With r²SCAN, we obtain for Sc4SbTe3 (P63/mmc) a volume of the unit cell of 413.0 Å³ and a number of atoms in the cell of 16.

Calculations on Zr3Ir2NiZnAl2 (Amm2) with MACE-MPA-0 (machine-learned potential) yield a volume of the unit cell of 303.3 Å³, a number of formula units Z of 2 and a volume per atom of 16.85 Å³.

Calculations on Rb3Tl2Cl3F2 (I4/mmm) with r2SCAN+rVV10 yield a volume of the unit cell of 664.8 Å³ and a number of formula units Z of 2.

With r²SCAN, we obtain for Ba3Sn2TiO9 (P4/mmm) a volume of the unit cell of 205.4 Å³ and a number of formula units Z of 1.

With SevenNet-0 (machine-learned potential), we obtain for SrTaNO2 (P4mm) a volume of the unit cell of 68.19 Å³, a number of atoms in the cell of 5 and a volume per atom of 13.64 Å³.

Calculations on K3Cu2F9 (R-3c) with r²SCAN yield a volume of the unit cell (hexagonal axes, 84 atoms) of 1180 Å³ and a volume per atom of 14.05 Å³.

With r²SCAN, we obtain for HfZr3Sb2As2 (P3m1) a volume of the unit cell of 177.7 Å³ and a number of atoms in the cell of 8.

Calculations on Mg5ZnS4Te2 (P3m1) with HSE06 yield a volume of the unit cell of 305.3 Å³ and a number of atoms in the cell of 12.